Calculated properties

Compound  Symmetry  Case  Method  Remark  Highest Γ-point phonon frequency [cm^-1]
TiBi2CaO6  R3  -  r2SCAN  without LO-TO splitting  667
SnAgNaMgS4  I-4  +0.8% [001] uniaxial strain  PBEsol  without LO-TO splitting  344
GaMn2Cr  Fm-3m  +2.4% biaxial strain in (001), no Poisson relaxation  r2SCAN  doubtful: the run may have ended in a false, metastable or unconverged electronic or spin state; without LO-TO splitting  251
Pd5Se  C2/m  -  r2SCAN  has imaginary modes; without LO-TO splitting  210
CdHgS2  P-4m2  -  r²SCAN+rVV10  without LO-TO splitting  284
Pd2AgSn  P4/mmm  -  HSE06  without LO-TO splitting  188
Nb4Hf  C2/m  -  PBEsol  without LO-TO splitting  176